First-principles data

Sc₅Pt₂Te₂ (space group Cmce, #64) by r²SCAN → heat of formation -1.25 eV atom⁻¹
Nb9VO25 (space group I-4), electrons by HSE06 + SOC → thermoelectric power (TEP) at 600 K with doping of 1e+18 per cubic centimetre -634 μV/K, thermoelectric power (TEP) at 600 K with doping of 1e+19 per cubic centimetre -435 μV/K, thermoelectric power (TEP) at 600 K with doping of 1e+20 per cubic centimetre -237 μV/K, thermoelectric power (TEP) at 600 K with doping of 1e+21 per cubic centimetre -64 μV/K
Cd(H2PO3)2·H2O (space group P-1) by r2SCAN+rVV10 → in-plane electron effective mass 1.4 m₀, density of states effective mass for electrons 2.6 m₀, N_c at 300 K 1.1e+20 cm^-3, spacing of the two lowest CBs 0.72 eV, hole effective mass 4.2 m₀, in-plane m_h* 4.8 m₀
Ba₂MgSb₂ (space group Cmc2₁, #36) by r²SCAN → reciprocal of the direction-averaged inverse hole effective mass 0.390 m₀